First-principles data

tetragonal Na$_{2}$NiH$_{4}$ (space group I4/mmm) was studied in PET-OMat-S (machine-learned potential), where its unit cell volume (Z = 2) equals 136.7 Å³.
Within rVV10, triclinic C$_{10}$H$_{6}$Br$_{2}$AgI$_{4}$N$_{2}$ (space group P$\bar{1}$) is found to have a unit cell volume (Z = 1) of 451.1 Å³.
orthorhombic AlW$_{2}$Ti (space group Imm2) was studied in MACE-MPA-0 (machine-learned potential), where its unit cell volume equals 125.9 Å³ and its number of atoms in the cell equals 8.
trigonal Zr$_{4}$SeTe$_{7}$ (space group P3m1) was studied in rev-vdW-DF2, where its unit cell volume equals 357.9 Å³, its number of atoms in the cell equals 12 and its volume per atom equals 29.82 Å³.
hexagonal TaNbC$_{2}$ (space group P$\bar{6}$m2) was studied in PET-OMat-S (machine-learned potential), where its unit cell volume equals 93.44 Å³, its number of formula units Z equals 2 and its volume per atom equals 11.68 Å³.
Within GGA-PBEsol, tetragonal WRu (space group P4/mmm) is found to have a unit cell volume (Z = 1) of 28.85 Å³ and a volume per atom of 14.43 Å³.
orthorhombic CsPt$_{2}$Te$_{3}$ (space group Pmmn) was studied in r2SCAN+rVV10, where its unit cell volume equals 374.9 Å³ and its number of atoms in the cell equals 12.
Within r²SCAN, monoclinic InGa$_{2}$Sb$_{2}$As (space group Cm) is found to have a unit cell volume (12 atoms) of 344.1 Å³ and a volume per atom of 28.68 Å³.
Within r²SCAN, LiSrBr3 (space group P63/mmc) is found to have a unit cell volume (10 atoms) of 323.1 Å³.
orthorhombic CuAs$_{2}$ (space group Pnnm) was studied in GGA-PBE, where its unit cell volume (6 atoms) equals 110.7 Å³ and its volume per atom equals 18.45 Å³.
Within MS-PBEl, Sr2TiRuO6 (space group Fm-3m) is found to have a unit cell volume (Z = 4) of 492.9 Å³ and a volume per atom of 12.32 Å³.
Within HSE, tetragonal FeCu$_{2}$In$_{4}$ (space group I4/mmm) (remark: not the ground state) is found to have a unit cell volume of 264.8 Å³ and a number of atoms in the cell of 14.